Ba3In4Al2 in C2/m by r2SCAN -> mean Bader charge (Ba) 1.27 e, mean Bader charge (In) -1.04 e, mean Bader charge (Al) 0.19 e
SrNi in Cmcm by r2SCAN -> mean Bader charge (Sr) 1.20 e, mean Bader charge (Ni) -1.20 e
Zr2MnPd in P4/mmm by r2SCAN -> mean Bader charge (Zr) 1.10 e, mean Bader charge (Mn) -0.80 e, mean Bader charge (Pd) -1.40 e
AgPdSbTe3 in Pnma by r2SCAN+rVV10 -> mean Bader charge (Ag) 0.13 e, mean Bader charge (Pd) -0.24 e, mean Bader charge (Sb) 0.48 e, mean Bader charge (Te) -0.12 e
Cl in Cmce by r2SCAN+rVV10 -> mean Bader charge (Cl) 0.00 e
AgAu6Al2 in Amm2 by r2SCAN -> mean Bader charge (Ag) 0.26 e, mean Bader charge (Au) -0.72 e, mean Bader charge (Al) 2.04 e
Pb2CoWO6 in C2/m by r2SCAN+U -> mean Bader charge (Pb) 1.47 e, mean Bader charge (Co) 1.46 e, mean Bader charge (W) 3.15 e, mean Bader charge (O) -1.26 e
Sc4CoPdCu2 in R-3m by r2SCAN -> mean Bader charge (Sc) 1.50 e, mean Bader charge (Co) -1.56 e, mean Bader charge (Pd) -1.81 e, mean Bader charge (Cu) -1.31 e